Computed values

We ran r2SCAN+rVV10 on SiCN:H glass (30 at.% Si, 41 at.% C, 9 at.% N and 20 at.% H, ρ = 2.098 g/cm³) (remark: a learned potential made the glass) and found that its harmonic heat capacity (100 K) is 0.211 J/(g K), its harmonic heat capacity (150 K) is 0.387 J/(g K), its harmonic heat capacity (200 K) is 0.554 J/(g K), its harmonic heat capacity (250 K) is 0.704 J/(g K), its harmonic heat capacity (300 K) is 0.834 J/(g K) and its harmonic heat capacity (400 K) is 1.03 J/(g K).